First-principles data

Q: What does PBEsol, harmonic give for Bi2Sb (space group No. 164)?
A: The PBEsol frequency of the lowest zone-center optical mode (imaginary given as negative) is 86 cm-1, the GGA-PBEsol frequency of the top Gamma-point phonon excluding the LO shift is 123 cm-1, the PBEsol frequency of the softest cell-doubling mode (negative values denote imaginary modes) is -90 cm-1, the most negative phonon frequency (PBEsol, 0 if no imaginary modes) is -90 cm-1 and the maximum phonon frequency (PBEsol) is 124 cm-1.

Task: estimate the r2SCAN meta-GGA result for ScNiAs (space group No. 160).
Answer: enthalpy of formation -1.06 eV/atom

Q: What does HSE06 defect energies with mass action give for WS2 with 10^19.9 niobium dopant atoms per cubic centimetre, synthesized at 900 °C with the anion share set to 0?
A: The log10 p (cm^-3) is 18.87, the log10 of the solubility limit in cm⁻³ is 20.09 and the chemical-potential supersaturation is -0.0973 eV.

Task: estimate the DFT-LDA result for the (100) surface plane of B3Sb2As (space group No. 44) (d_slab = 7.2 Å) (remark: doubtful: it includes the strain energy of another functional's geometry).
Answer: E_surf 1.49 J/m2